VRh2Pt3 (space group Fddd, No. 70) by r2SCAN → PDOS(EF) of vanadium 3d orbitals per eV per atom of V 1.25, PDOS(EF) of rhodium 4d orbitals per eV per atom of Rh 1.13, PDOS(EF) of platinum 5d orbitals per eV per atom of Pt 0.78
Ba2In2Sn2As (space group C2/m, No. 12) by r2SCAN → PDOS(EF) of barium 5d orbitals per eV per atom of Ba 0.15, PDOS(EF) of indium 5s orbitals per eV per atom of In 0.071, PDOS(EF) of indium 5p orbitals per eV per atom of In 0.19, PDOS(EF) of tin 5s orbitals per eV per atom of Sn 0.019, PDOS(EF) of tin 5p orbitals per eV per atom of Sn 0.27, PDOS(EF) of arsenic 4s orbitals per eV per atom of As 0.004
Sr2ZrPd3As4 (space group P-4m2, No. 115) by r2SCAN → PDOS(EF) of strontium 4d orbitals per eV per atom of Sr 0.20, PDOS(EF) of zirconium 4d orbitals per eV per atom of Zr 1.30, PDOS(EF) of palladium 4d orbitals per eV per atom of Pd 0.20, PDOS(EF) of arsenic 4s orbitals per eV per atom of As 0.029, PDOS(EF) of arsenic 4p orbitals per eV per atom of As 0.19
K2Zn3RhF12 (space group C2/m, No. 12) by r2SCAN → PDOS(EF) of zinc 3d orbitals per eV per atom of Zn 0.12, PDOS(EF) of rhodium 4d orbitals per eV per atom of Rh 2.09, PDOS(EF) of fluorine 2p orbitals per eV per atom of F 0.12
MgInGa2 (space group Pmmn) by r2SCAN → PDOS(EF) of indium 5s orbitals per eV per atom of In 0.14, PDOS(EF) of indium 5p orbitals per eV per atom of In 0.24, PDOS(EF) of gallium 4s orbitals per eV per atom of Ga 0.11, PDOS(EF) of gallium 4p orbitals per eV per atom of Ga 0.38
Hf2MoB6 (space group P6/mmm, No. 191) by r2SCAN → PDOS(EF) of hafnium 5d orbitals per eV per atom of Hf 0.38, PDOS(EF) of molybdenum 4d orbitals per eV per atom of Mo 1.14, PDOS(EF) of boron 2p orbitals per eV per atom of B 0.094
MgZr2Ge2 (space group P4/mbm, No. 127) by r2SCAN → PDOS(EF) of zirconium 4d orbitals per eV per atom of Zr 0.74, PDOS(EF) of germanium 4s orbitals per eV per atom of Ge 0.004, PDOS(EF) of germanium 4p orbitals per eV per atom of Ge 0.14
Nb12CuAl3 (space group Pmmm, No. 47) by r2SCAN → PDOS(EF) of niobium 4d orbitals per eV per atom of Nb 1.31, PDOS(EF) of copper 3d orbitals per eV per atom of Cu 0.29, PDOS(EF) of aluminum 3p orbitals per eV per atom of Al 0.34
ScCo2NiC (space group P4/mmm) by r2SCAN → PDOS(EF) of scandium 3d orbitals per eV per atom of Sc 0.16, PDOS(EF) of cobalt 3d orbitals per eV per atom of Co 0.48, PDOS(EF) of nickel 3d orbitals per eV per atom of Ni 0.28, PDOS(EF) of carbon 2p orbitals per eV per atom of C 0.13
Sc2PdAg (space group P4/mmm, No. 123) by r2SCAN → PDOS(EF) of scandium 3d orbitals per eV per atom of Sc 0.85, PDOS(EF) of palladium 4d orbitals per eV per atom of Pd 0.20, PDOS(EF) of silver 4d orbitals per eV per atom of Ag 0.077
Co2Pd2O7 (space group Fd-3m, No. 227) by r²SCAN+U → PDOS(EF) of cobalt 3d orbitals per eV per atom of Co 0.21, PDOS(EF) of palladium 4d orbitals per eV per atom of Pd 0.14, PDOS(EF) of oxygen 2p orbitals per eV per atom of O 0.40
K6ZnBi5 (space group Pmmn) by r²SCAN+rVV10 → PDOS(EF) of zinc 3d orbitals per eV per atom of Zn 0.006, PDOS(EF) of bismuth 6s orbitals per eV per atom of Bi 0.002, PDOS(EF) of bismuth 6p orbitals per eV per atom of Bi 0.47
Sc3Mg4Al (space group Immm, No. 71) by r2SCAN → PDOS(EF) of scandium 3d orbitals per eV per atom of Sc 1.21, PDOS(EF) of aluminum 3p orbitals per eV per atom of Al 0.16
Ba2Pd3As (space group Pmm2) by r2SCAN → PDOS(EF) of barium 5d orbitals per eV per atom of Ba 0.24, PDOS(EF) of palladium 4d orbitals per eV per atom of Pd 0.34, PDOS(EF) of arsenic 4s orbitals per eV per atom of As 0.030, PDOS(EF) of arsenic 4p orbitals per eV per atom of As 0.85
V4W5Mo (space group P4/mmm, No. 123) by r2SCAN → PDOS(EF) of vanadium 3d orbitals per eV per atom of V 0.61, PDOS(EF) of tungsten 5d orbitals per eV per atom of W 0.41, PDOS(EF) of molybdenum 4d orbitals per eV per atom of Mo 0.27
La3Cu4Ga2 (space group C2/m, No. 12) by r2SCAN → PDOS(EF) of lanthanum 5d orbitals per eV per atom of La 1.26, PDOS(EF) of lanthanum 4f orbitals per eV per atom of La 0.11, PDOS(EF) of copper 3d orbitals per eV per atom of Cu 0.12, PDOS(EF) of gallium 4s orbitals per eV per atom of Ga 0.035, PDOS(EF) of gallium 4p orbitals per eV per atom of Ga 0.66
Nb3V3Ir2 (space group R32, No. 155) by r2SCAN → PDOS(EF) of niobium 4d orbitals per eV per atom of Nb 0.39, PDOS(EF) of vanadium 3d orbitals per eV per atom of V 0.73, PDOS(EF) of iridium 5d orbitals per eV per atom of Ir 0.25
Ba6Pt2AgAu (space group R3, No. 146) by r2SCAN → PDOS(EF) of barium 5d orbitals per eV per atom of Ba 0.46, PDOS(EF) of platinum 5d orbitals per eV per atom of Pt 0.046, PDOS(EF) of silver 4d orbitals per eV per atom of Ag 0.010, PDOS(EF) of gold 5d orbitals per eV per atom of Au 0.014
Ca2PdGa3 (space group P63/mmc) by r2SCAN → PDOS(EF) of calcium 3d orbitals per eV per atom of Ca 0.29, PDOS(EF) of palladium 4d orbitals per eV per atom of Pd 0.24, PDOS(EF) of gallium 4s orbitals per eV per atom of Ga 0.056, PDOS(EF) of gallium 4p orbitals per eV per atom of Ga 0.40
Ag2ZnAl (space group Pmm2) by r2SCAN → PDOS(EF) of silver 4d orbitals per eV per atom of Ag 0.041, PDOS(EF) of zinc 3d orbitals per eV per atom of Zn 0.009, PDOS(EF) of aluminum 3p orbitals per eV per atom of Al 0.37
Ta4RhIr3 (space group Pmmm, No. 47) by r2SCAN → PDOS(EF) of tantalum 5d orbitals per eV per atom of Ta 0.86, PDOS(EF) of rhodium 4d orbitals per eV per atom of Rh 0.36, PDOS(EF) of iridium 5d orbitals per eV per atom of Ir 0.36
Ta4Ru (space group I4/m, No. 87) by r2SCAN → PDOS(EF) of tantalum 5d orbitals per eV per atom of Ta 0.55, PDOS(EF) of ruthenium 4d orbitals per eV per atom of Ru 0.22
C40 tantalum disilicide (space group P6_422, No. 181) by r2SCAN → PDOS(EF) of tantalum 5d orbitals per eV per atom of Ta 0.65, PDOS(EF) of silicon 3p orbitals per eV per atom of Si 0.11
Sc5CoRh2 (space group Pbam, No. 55) by r2SCAN → PDOS(EF) of scandium 3d orbitals per eV per atom of Sc 0.41, PDOS(EF) of cobalt 3d orbitals per eV per atom of Co 0.17, PDOS(EF) of rhodium 4d orbitals per eV per atom of Rh 0.16
V12ZnGe3 (space group Pmmm, No. 47) by r2SCAN → PDOS(EF) of vanadium 3d orbitals per eV per atom of V 1.16, PDOS(EF) of zinc 3d orbitals per eV per atom of Zn 0.034, PDOS(EF) of germanium 4s orbitals per eV per atom of Ge 0.017, PDOS(EF) of germanium 4p orbitals per eV per atom of Ge 0.15
CaCo2B2 (space group I4/mmm, No. 139) by r2SCAN → PDOS(EF) of calcium 3d orbitals per eV per atom of Ca 0.12, PDOS(EF) of cobalt 3d orbitals per eV per atom of Co 0.20, PDOS(EF) of boron 2p orbitals per eV per atom of B 0.11
YPd2Zn2 (space group I4/mmm, No. 139) by r2SCAN → PDOS(EF) of yttrium 4d orbitals per eV per atom of Y 0.70, PDOS(EF) of palladium 4d orbitals per eV per atom of Pd 0.15, PDOS(EF) of zinc 3d orbitals per eV per atom of Zn 0.007
Y2RhIrGa4 (space group Amm2, No. 38) by r2SCAN → PDOS(EF) of yttrium 4d orbitals per eV per atom of Y 0.80, PDOS(EF) of rhodium 4d orbitals per eV per atom of Rh 0.54, PDOS(EF) of iridium 5d orbitals per eV per atom of Ir 0.57, PDOS(EF) of gallium 4s orbitals per eV per atom of Ga 0.046, PDOS(EF) of gallium 4p orbitals per eV per atom of Ga 0.45
Np2AsH2Se (space group P-3m1, No. 164) by r2SCAN → PDOS(EF) of neptunium 6d orbitals per eV per atom of Np 0.16, PDOS(EF) of neptunium 5f orbitals per eV per atom of Np 1.37, PDOS(EF) of arsenic 4s orbitals per eV per atom of As 0.008, PDOS(EF) of arsenic 4p orbitals per eV per atom of As 0.30, PDOS(EF) of hydrogen 1s orbitals per eV per atom of H 0.015, PDOS(EF) of selenium 4p orbitals per eV per atom of Se 0.26
Fr4CuSb2Cl12 (space group C2/m, No. 12) by r²SCAN+rVV10 → PDOS(EF) of copper 3d orbitals per eV per atom of Cu 0.70, PDOS(EF) of antimony 5s orbitals per eV per atom of Sb 0.12, PDOS(EF) of antimony 5p orbitals per eV per atom of Sb 0.022, PDOS(EF) of chlorine 3p orbitals per eV per atom of Cl 0.092
Sc2NiSi3 (space group Fmmm) by r2SCAN → PDOS(EF) of scandium 3d orbitals per eV per atom of Sc 0.81, PDOS(EF) of nickel 3d orbitals per eV per atom of Ni 0.38, PDOS(EF) of silicon 3p orbitals per eV per atom of Si 0.14
ZrFe5B2 (space group Immm, No. 71) by r2SCAN → PDOS(EF) of zirconium 4d orbitals per eV per atom of Zr 0.37, PDOS(EF) of iron 3d orbitals per eV per atom of Fe 0.32, PDOS(EF) of boron 2p orbitals per eV per atom of B 0.13